Calculations on TaNi₁₄Cu in P4/mmm with r2SCAN yield a net spin moment (with spin-orbit coupling) of 7.12 μB per formula unit. Calculations on Y₅Si₂Bi in I4/mcm with r2SCAN yield a net spin moment (with spin-orbit coupling) of 1.93 μB per formula unit. With r2SCAN, we obtain for Ti₃Te in I4̄ a net spin moment (with spin-orbit coupling) of 0.15 μB per formula unit. Calculations on La₄SiSb₂ in I4̄2d with r2SCAN+rVV10 yield a net spin moment (with spin-orbit coupling) of 1.24 μB per formula unit. With r2SCAN, we obtain for Mn4Ir2GaSi in P-4m2 a net spin moment (with spin-orbit coupling) of 0.94 μB per formula unit. Calculations on TaV5Mo2 in I4/mmm with r2SCAN yield a net spin moment (with spin-orbit coupling) of 2.00 μB per formula unit. With r2SCAN+rVV10, we obtain for Y6RhSb2 in P-62m a net spin moment (with spin-orbit coupling) of 3.46 μB per formula unit. With r2SCAN, we obtain for La₃Pd₂Sn₂ in Pbcm a net spin moment (with spin-orbit coupling) of 0.82 μB per formula unit. With r2SCAN+rVV10, we obtain for Cs2BaTa6O3Br15 in P-31c a net spin moment (with spin-orbit coupling) of 0.96 μB per formula unit. Calculations on TlLa₇Cl₁₂ in R3̄ with r2SCAN+rVV10 yield a net spin moment (with spin-orbit coupling) of 2.00 μB per formula unit. Calculations on La₆RhAu₂ in P2₁/c with r2SCAN yield a net spin moment (with spin-orbit coupling) of 0.61 μB per formula unit. With r2SCAN, we obtain for Yb₂BiO₂(AsO₄) in Cmc2₁ a net spin moment (with spin-orbit coupling) of 0.25 μB per formula unit. With r2SCAN, we obtain for SrNp₄O₁₂ in C2/m a net spin moment (with spin-orbit coupling) of 3.62 μB per formula unit. Calculations on La₅In₂Sb in I4/mcm with r2SCAN yield a net spin moment (with spin-orbit coupling) of 0.12 μB per formula unit. With r2SCAN+U, we obtain for Cs₂SrPu₃O₁₂ in P1̄ a net spin moment (with spin-orbit coupling) of 1.91 μB per formula unit. Calculations on Ti₁₃Ir₈Al₉ in R3m with r2SCAN yield a net spin moment (with spin-orbit coupling) of 0.94 μB per formula unit. Calculations on V₄SnSiC₂ in P6̄m2 with r2SCAN yield a net spin moment (with spin-orbit coupling) of 0.63 μB per formula unit. Calculations on Ti9Ta4Al11 in Cmmm with r2SCAN yield a net spin moment (with spin-orbit coupling) of 2.05 μB per formula unit. With r2SCAN+U, we obtain for Cs₂UW₃O₁₂ in P2/m a net spin moment (with spin-orbit coupling) of 0.93 μB per formula unit.